Simulation summary

With r2SCAN+rVV10, we obtain for Tl2HfI5Br [I4mm] a monolayer strain on release from the crystal of 0.9 %, an interlayer distance in the bulk crystal of 5.43 Å and a minimum interatomic separation between neighbouring layers of 3.91 Å.